Computed values

Ga$_{8}$SbAs$_{7}$ (space group F$\bar{4}$3m, cubic) by r2SCAN with spin–orbit coupling (remark: The undoped crystal's own electrons and holes change the coefficient by 10 μV/K or more up to 10¹⁸ per cm³ at 600 K and up to 10¹⁹ at 900 K, and the second set's often at heavier doping and lower temperature too. Those values, of which some even have their sign reversed, hang on the gap, and on giving electrons and holes the same relaxation time. r2SCAN usually makes a gap too narrow. HSE06 gives these bands a gap of 0.83 eV) → intrinsic carrier concentration at room temperature 5e+14 cm⁻³, intrinsic carrier concentration at 600 K 9.2e+16 cm⁻³, intrinsic carrier concentration at 900 K 7.5e+17 cm⁻³
NaHgAlCl$_{6}$ (space group C2, monoclinic) by r2SCAN+rVV10 shifted to the HSE06 gap → threshold energy for direct absorption of 1 per micrometer 5.18 eV, theoretical absorption threshold measured from the band-gap energy 0.33 eV, threshold energy for direct absorption of 10 per micrometer 6.13 eV, absorption coefficient at 589 nm from direct transitions 0.00 per μm, ideal solar cell efficiency η (thickness L = 0.5 μm, direct absorption) 0.0 %
Hf$_{2}$CoGa$_{3}$ (space group Cm, monoclinic) by DFT-r2SCAN → average net Bader charge per Hf atom 1.45 e, average net Bader charge per Co atom -0.89 e, average net Bader charge per Ga atom -0.67 e
Co$_{3}$Si (space group P6$_{3}$/mmc, hexagonal), +1.2% uniaxial deformation along [0001] by GFN1-xTB (tight binding) → total energy per atom referenced to zero strain 1.785 meV/atom, uniaxial tensile stress (negative in compression) 3.561 GPa
HfPd$_{3}$Te$_{7}$Se (space group P3m1, trigonal), nickel-for-palladium substitution (site 3 of 3), sublattice concentration 1/9 by MACE-MPA-0 (machine-learned potential) (remark: doubtful: it includes the strain energy of another functional's geometry) → energy of substitution 0.26 eV
TiNb$_{4}$Tc$_{5}$ (space group P4/mmm, tetragonal) by DFT-r2SCAN → formation energy -0.47 eV atom⁻¹
amorphous Ta$_{0.67}$Ge$_{0.33}$O$_{2.335}$ by r2SCAN+rVV10 (remark: a learned potential made the glass) → harmonic specific heat at 100 K 0.143 kJ/(kg K), harmonic specific heat at 150 K 0.209 kJ/(kg K), harmonic specific heat at 200 K 0.261 kJ/(kg K), harmonic specific heat at 250 K 0.300 kJ/(kg K), harmonic specific heat at room temperature 0.330 kJ/(kg K), harmonic specific heat at 400 K 0.371 kJ/(kg K)
SrAl2PbO6 (space group R32) by DFT (LDA) → formation energy -2.75 eV atom⁻¹
film of Nb$_{5}$Te$_{4}$(110) on tetragonal BaTiO$_{3}$(210) by r2SCAN+rVV10 (remark: this method failed a lab check: work of separation) → work of separation W$_{sep}$ 0.84 J/m^2
Hf$_{3}$Zr$_{2}$Si$_{4}$ (space group P4$_{1}$2$_{1}$2, tetragonal) by r2SCAN, quasi-harmonic to first order → direction-averaged linear expansion coefficient α$_{L}$(300 K) computed with the r2SCAN functional 7.5 ×10⁻⁶ K⁻¹, average linear thermal expansion coefficient from 300 to 1000 K calculated with r2SCAN 8.1 ×10⁻⁶ K⁻¹, r2SCAN-calculated mean Grüneisen constant at room temperature 1.56, (∂P/∂T)_V at room temperature (r2SCAN) 3.27 MPa/K
Sr$_{2}$Ni$_{2}$Ga$_{3}$ (space group C2/m, monoclinic) by DFT-r2SCAN → elastic modulus c$_{46}$ 3.5 GPa
Ba$_{3}$Ag$_{2}$Sb$_{4}$ (space group C2/m, monoclinic) by HISS → theoretical electronic band gap 0.00 eV
La$_{4}$Cu$_{2}$Au$_{5}$ (space group P2/m, monoclinic) by DFT-r2SCAN → absorption cross section per particle volume (C$_{abs}$/V) for a small sphere immersed in water, 400 to 700 nm 27 μm²/μm³, absorption cross section per particle volume (C$_{abs}$/V) for a small sphere immersed in water, 700 to 1350 nm 5.4 μm²/μm³
KMnICl$_{2}$ (space group P2$_{1}$/m, monoclinic) by r2SCAN+U+rVV10 → splitting between the top valence band and the next same-spin band 0.00 eV
Ti$_{4}$ZnAlN$_{2}$ (space group P$\bar{6}$m2, hexagonal) by PBEsol+DMFT → max. long-lived d moment (PM state) 0.079 μB, largest instantaneous d-shell moment m$_{inst}$ 1.568 μB, quasiparticle mass enhancement 1/Z 1.181
Nb$_{2}$V$_{5}$W$_{4}$ (space group P$\bar{1}$, triclinic) by DFT-r2SCAN → 4d-projected local density of states at the Fermi level per eV per niobium atom 0.69, 3d-projected local density of states at the Fermi level per eV per vanadium atom 1.25, 5d-projected local density of states at the Fermi level per eV per tungsten atom 0.49